Task: estimate the DFT (r2SCAN) result for Pt$_3$Si$_2$ (I4/mmm).
Answer: conventional cell volume 144.5 Å³, number of formula units Z 2 and volume per atom 14.45 Å³

Q: What does r2SCAN+rVV10 give for PuHCl$_3$ (P-1)?
A: The unit-cell volume is 464.2 Å³ and the number of formula units Z is 4.

Task: estimate the DFT (r2SCAN) result for MgRhP (Pnma).
Answer: unit cell volume 176.9 Å³ and number of atoms in the cell 12

Q: What does DFT-PBE give for Mg$_3$PbS$_4$ (R3m)?
A: The unit cell volume (hexagonal axes, Z = 3) is 618.6 Å³.

Q: What does DFT (r2SCAN) give for scheelite-type yttrium chromate(V)?
A: The volume of the conventional unit cell (Z = 4) is 281.3 Å³.

Task: estimate the PBE+D3(BJ) result for ReNbS$_2$Te$_2$ (P-6m2).
Answer: volume of the unit cell 126.4 Å³ and number of atoms in the cell 6

Q: What does SCAN give for Sn2CSi5 (P-42m)?
A: The volume of the conventional unit cell is 160.7 Å³, the number of formula units Z is 1 and the volume per atom is 20.09 Å³.

Task: estimate the DFT-PBEsol result for PbBeAs$_2$ (R3m).
Answer: cell volume V (hexagonal axes) 277.5 Å³ and number of atoms in the cell 12

Task: estimate the PET-MAD-S 1.6 (machine-learned potential) result for CSi$_3$ (C2/m).
Answer: cell volume V 237.8 Å³ and number of atoms in the cell 16

Task: estimate the DFT-PBEsol result for InAlTe3 (P21/c).
Answer: unit cell volume 665.3 Å³ and number of atoms in the cell 20

Q: What does DFT (r2SCAN) give for SnNb (P2$_1$3)?
A: The unit cell volume (Z = 4) is 161.5 Å³ and the volume per atom is 20.19 Å³.

Task: estimate the vdW-DF result for NiPdGe$_2$ (Pmn2$_1$).
Answer: unit cell volume 131.7 Å³ and number of formula units Z 2

Q: What does MS1 give for ScYO$_2$H$_2$ (P-4m2)?
A: The unit cell volume (Z = 2) is 133.6 Å³.

Q: What does DFT (r2SCAN) give for AlIr$_5$Mg$_2$B$_2$ (P4/mbm)?
A: The volume of the conventional unit cell (Z = 2) is 257.2 Å³.

Q: What does DFT (r2SCAN) give for Ga$_2$CuZr$_6$ (P-62m)?
A: The unit cell volume (Z = 1) is 181.8 Å³.

Task: estimate the MACE-MPA-0 (machine-learned potential) result for Sr2Ca2Mg2AsP3 (Cm).
Answer: cell volume V 501.4 Å³ and number of formula units Z 2